| compound | space group | functional | cell volume V (Z = 4) [Å³] |
|---|---|---|---|
| AgNO3 | Pnma | r2SCAN | 258.2 |